When orthorhombic Pr4O4S3 in #38 is calculated with DFT (r2SCAN), the splitting of the top two valence bands is 0.26 eV. We ran r²SCAN+rVV10 on Ba2AgAs in R-3m and found that its splitting of the top two valence bands is 0.01 eV. We ran r²SCAN+rVV10 on orthorhombic NaCa3Sb2H in #71 and found that its splitting of the top two valence bands is 0.11 eV. When monoclinic Li3Y(BO3)2 in #14 is calculated with DFT (r2SCAN), the splitting of the top two valence bands is 0.04 eV. When Ac(SeO4)Cl in C2/m is calculated with DFT (r2SCAN), the splitting of the top two valence bands is 0.22 eV. We ran DFT (r2SCAN) on triclinic Ca3Y3N5 in #2 and found that its splitting of the top two valence bands is 0.00 eV. When tetragonal Li2PbGeS4 in #121 is calculated with DFT (r2SCAN), the splitting of the top two valence bands is 0.20 eV. When trigonal Bi2Ge2Se5 in #164 is calculated with r²SCAN+rVV10, the splitting of the top two valence bands is 0.37 eV. We ran DFT (r2SCAN) on Cs3Na(CO3)2 in P-3m1 and found that its splitting of the top two valence bands is 0.04 eV. When Ag3AsS3 in R3c is calculated with DFT (r2SCAN), the splitting of the top two valence bands is 1.18 eV. When zinc-blende MgSe is calculated with r²SCAN+rVV10, the splitting of the top two valence bands is 0.00 eV. When monoclinic Rb3Sr2PaS6 in #12 is calculated with r²SCAN+rVV10, the splitting of the top two valence bands is 0.07 eV. When orthorhombic RbLaMgS3 in #63 is calculated with r²SCAN+rVV10, the splitting of the top two valence bands is 0.00 eV. When monoclinic AgRhF4 in #15 is calculated with DFT (r2SCAN), the splitting of the top two valence bands is 0.15 eV. When triclinic LiH4IO6·H2O in #2 is calculated with r²SCAN+rVV10, the splitting of the top two valence bands is 0.08 eV. When BaPdH2Cl8 in P-1 is calculated with r²SCAN+rVV10, the splitting of the top two valence bands is 0.23 eV.